{"compound": "Sr6Ag5In", "space_group": "Immm", "method": "r2SCAN meta-GGA", "zz component of the In electric-field-gradient tensor in its principal axis system [×10²¹ V/m²]": 2.49, "electric field gradient asymmetry η at the indium nucleus": 0.20, "size of the In NMR quadrupolar coupling C_Q [MHz]": 46.5, "highest nuclear quadrupole resonance frequency of indium [MHz]": 7.73}
{"compound": "LaHfGe3", "space_group": "P6_3/mmc", "method": "r2SCAN meta-GGA", "zz component of the La electric-field-gradient tensor in its principal axis system [×10²¹ V/m²]": 3.57, "electric field gradient asymmetry η at the lanthanum nucleus": 0.00, "size of the La NMR quadrupolar coupling C_Q [MHz]": 17.8, "highest nuclear quadrupole resonance frequency of lanthanum [MHz]": 3.81, "zz component of the Hf electric-field-gradient tensor in its principal axis system [×10²¹ V/m²]": -11.7, "electric field gradient asymmetry η at the hafnium nucleus": 0.00}
{"compound": "Cu2SnF8", "space_group": "C2/m", "method": "r²SCAN+U", "zz component of the Cu electric-field-gradient tensor in its principal axis system [×10²¹ V/m²]": 23.7, "electric field gradient asymmetry η at the copper nucleus": 0.66, "size of the Cu NMR quadrupolar coupling C_Q [MHz]": 126, "highest nuclear quadrupole resonance frequency of copper [MHz]": 67.3, "zz component of the Sn electric-field-gradient tensor in its principal axis system [×10²¹ V/m²]": 5.69, "electric field gradient asymmetry η at the tin nucleus": 0.28}
{"compound": "Cs2MoO2S2", "space_group": "P2_1/c", "method": "r²SCAN+rVV10", "zz component of the Mo electric-field-gradient tensor in its principal axis system [×10²¹ V/m²]": -4.52, "electric field gradient asymmetry η at the molybdenum nucleus": 0.97, "size of the Mo NMR quadrupolar coupling C_Q [MHz]": 2.41, "highest nuclear quadrupole resonance frequency of molybdenum [MHz]": 0.639}
{"compound": "AuAs", "space_group": "P4_2/mmc", "method": "r2SCAN meta-GGA", "zz component of the As electric-field-gradient tensor in its principal axis system [×10²¹ V/m²]": 12.8, "electric field gradient asymmetry η at the arsenic nucleus": 0.00, "size of the As NMR quadrupolar coupling C_Q [MHz]": 96.5, "highest nuclear quadrupole resonance frequency of arsenic [MHz]": 48.3}
{"compound": "YTiP", "space_group": "Pnma", "method": "r2SCAN meta-GGA", "zz component of the Y electric-field-gradient tensor in its principal axis system [×10²¹ V/m²]": -1.65, "electric field gradient asymmetry η at the yttrium nucleus": 0.18, "zz component of the Ti electric-field-gradient tensor in its principal axis system [×10²¹ V/m²]": -1.31, "electric field gradient asymmetry η at the titanium nucleus": 0.52, "size of the Ti NMR quadrupolar coupling C_Q [MHz]": 7.85, "highest nuclear quadrupole resonance frequency of titanium [MHz]": 1.64}
{"compound": "layered perovskite Na2Eu2Ti3O10", "method": "r2SCAN meta-GGA", "zz component of the Na electric-field-gradient tensor in its principal axis system [×10²¹ V/m²]": -0.70, "electric field gradient asymmetry η at the sodium nucleus": 0.00, "size of the Na NMR quadrupolar coupling C_Q [MHz]": 1.76, "highest nuclear quadrupole resonance frequency of sodium [MHz]": 0.882}
{"compound": "La2Cu2In", "space_group": "Pbam", "method": "r2SCAN meta-GGA", "zz component of the In electric-field-gradient tensor in its principal axis system [×10²¹ V/m²]": 9.21, "electric field gradient asymmetry η at the indium nucleus": 0.15, "size of the In NMR quadrupolar coupling C_Q [MHz]": 172, "highest nuclear quadrupole resonance frequency of indium [MHz]": 28.6}
{"compound": "X1-Lu2SiO5", "method": "r2SCAN meta-GGA", "zz component of the Si electric-field-gradient tensor in its principal axis system [×10²¹ V/m²]": 2.87, "electric field gradient asymmetry η at the silicon nucleus": 0.86}
{"compound": "Ni2CoS3", "space_group": "P3m1", "method": "r2SCAN meta-GGA", "zz component of the Co electric-field-gradient tensor in its principal axis system [×10²¹ V/m²]": 1.75, "electric field gradient asymmetry η at the cobalt nucleus": 0.00, "size of the Co NMR quadrupolar coupling C_Q [MHz]": 17.8, "highest nuclear quadrupole resonance frequency of cobalt [MHz]": 3.81}
{"compound": "Rh3ZnIn3", "space_group": "R-3m", "method": "r2SCAN meta-GGA", "zz component of the Rh electric-field-gradient tensor in its principal axis system [×10²¹ V/m²]": 1.32, "electric field gradient asymmetry η at the rhodium nucleus": 0.53, "zz component of the Zn electric-field-gradient tensor in its principal axis system [×10²¹ V/m²]": 6.03, "electric field gradient asymmetry η at the zinc nucleus": 0.00, "size of the Zn NMR quadrupolar coupling C_Q [MHz]": 17.8, "highest nuclear quadrupole resonance frequency of zinc [MHz]": 5.34}
{"compound": "ScHfRh4Si2", "space_group": "Amm2", "method": "r2SCAN meta-GGA", "zz component of the Sc electric-field-gradient tensor in its principal axis system [×10²¹ V/m²]": -1.89, "electric field gradient asymmetry η at the scandium nucleus": 0.49, "size of the Sc NMR quadrupolar coupling C_Q [MHz]": 10.1, "highest nuclear quadrupole resonance frequency of scandium [MHz]": 2.10, "zz component of the Hf electric-field-gradient tensor in its principal axis system [×10²¹ V/m²]": 10.9, "electric field gradient asymmetry η at the hafnium nucleus": 0.91}
{"compound": "ZrTi2O6", "space_group": "Cm", "method": "r2SCAN meta-GGA", "zz component of the Zr electric-field-gradient tensor in its principal axis system [×10²¹ V/m²]": 14.8, "electric field gradient asymmetry η at the zirconium nucleus": 0.17, "size of the Zr NMR quadrupolar coupling C_Q [MHz]": 63.1, "highest nuclear quadrupole resonance frequency of zirconium [MHz]": 18.8}
{"compound": "YVPt2Sn2", "space_group": "Pmn2_1", "method": "r2SCAN meta-GGA", "zz component of the Y electric-field-gradient tensor in its principal axis system [×10²¹ V/m²]": -2.12, "electric field gradient asymmetry η at the yttrium nucleus": 0.91, "zz component of the V electric-field-gradient tensor in its principal axis system [×10²¹ V/m²]": -1.70, "electric field gradient asymmetry η at the vanadium nucleus": 0.38, "size of the V NMR quadrupolar coupling C_Q [MHz]": 2.14, "highest nuclear quadrupole resonance frequency of vanadium [MHz]": 0.451}
{"compound": "Zr3Au2Al", "space_group": "Fd-3m", "method": "r2SCAN meta-GGA", "zz component of the Zr electric-field-gradient tensor in its principal axis system [×10²¹ V/m²]": -8.96, "electric field gradient asymmetry η at the zirconium nucleus": 0.54, "size of the Zr NMR quadrupolar coupling C_Q [MHz]": 38.1, "highest nuclear quadrupole resonance frequency of zirconium [MHz]": 10.9, "zz component of the Al electric-field-gradient tensor in its principal axis system [×10²¹ V/m²]": 0.60, "electric field gradient asymmetry η at the aluminum nucleus": 0.00}
{"compound": "AgInMo2O8", "space_group": "P-3m1", "method": "r2SCAN meta-GGA", "zz component of the Mo electric-field-gradient tensor in its principal axis system [×10²¹ V/m²]": 2.12, "electric field gradient asymmetry η at the molybdenum nucleus": 0.00, "size of the Mo NMR quadrupolar coupling C_Q [MHz]": 1.13, "highest nuclear quadrupole resonance frequency of molybdenum [MHz]": 0.339}